DFT results

crystal	symmetry	method	result
RbNaZrBr6	P-31c	r2SCAN+rVV10	calculated direct band gap 3.38 eV
C7H6Cl2N2O	P21/c, No. 14	hybrid DFT (HSE06)	calculated direct band gap 5.00 eV; calculated energy gap including spin-orbit interaction 4.97 eV
C34H28O2	P-1	hybrid DFT (HSE06)	calculated direct band gap 3.97 eV; calculated energy gap including spin-orbit interaction 3.97 eV
Cd3Na14Sb4O20	P-1, No. 2	DFT (r2SCAN)	calculated direct band gap 2.51 eV
MoV2Se4S2	P3m1, No. 156	hybrid DFT (HSE06)	calculated direct band gap 1.16 eV
CaBa2F8	Cm, No. 8	hybrid DFT (HSE06)	calculated direct band gap 3.09 eV
C14H16Cl2N4O4	C2/c	hybrid DFT (HSE06)	calculated direct band gap 4.06 eV; calculated energy gap including spin-orbit interaction 4.00 eV
VLa2O5	P212121, No. 19	r2SCAN+U	calculated direct band gap 0.96 eV
RbAgBrF	P-6m2	hybrid DFT (HSE06)	calculated direct band gap 3.20 eV; calculated energy gap including spin-orbit interaction 2.75 eV
Cs2CeHgCl6	Pmmn	r2SCAN+rVV10	calculated direct band gap 0.56 eV; calculated energy gap including spin-orbit interaction 0.50 eV
ZrCrY2O6	P21/c, No. 14	hybrid DFT (HSE06)	calculated direct band gap 2.14 eV
NbIrSr2O6	C2/m, No. 12	DFT (r2SCAN)	calculated direct band gap 1.61 eV; calculated energy gap including spin-orbit interaction 1.45 eV